Computed values

According to r²SCAN, ZrB12 on GaN(10-10) has an interface energy per unit area of 1.78 J/m2. At the r²SCAN level, Ti2Pd on an AlN(0001) substrate shows an interface energy per unit area of 1.75 J/m2. According to r²SCAN, HfRh3 on an O-terminated diamond(001) substrate has an interface energy per unit area of -2.69 J/m2. At the r²SCAN level, InBi on β-Ga2O3(-201) shows an interface energy per unit area of 0.89 J/m2. According to r²SCAN, Rh2Sb on a Ge(110) substrate has an interface energy per unit area of -0.01 J/m2. At the r²SCAN level, RuB2 on Ge(110) shows an interface energy per unit area of 1.20 J/m2. According to r²SCAN, Hf2Ga3 on a 6H-SiC(000-1) substrate has an interface energy per unit area of 1.53 J/m2. According to r²SCAN, Tl on an AlGaAs2(110) substrate has an interface energy per unit area of 0.77 J/m2. At the r²SCAN level, ScNi on an AlN(0001) substrate shows an interface energy per unit area of 1.49 J/m2. At the r²SCAN level, La on a GaP(110) substrate shows an interface energy per unit area of -3.41 J/m2. According to r²SCAN, YSe on a 6H-SiC(0001) substrate has an interface energy per unit area of 1.71 J/m2. At the r²SCAN level, WNi4 on a diamond(001) substrate shows an interface energy per unit area of 3.02 J/m2. According to r²SCAN, CoSi on an InAlP2(110) substrate has an interface energy per unit area of 1.75 J/m2. At the r²SCAN level, Nb3Ga on Si(110) shows an interface energy per unit area of 0.15 J/m2. According to r²SCAN, Lu on an InAs(001) substrate has an interface energy per unit area of -2.66 J/m2. According to r²SCAN, TiB2 on an InP(110) substrate has an interface energy per unit area of 2.16 J/m2.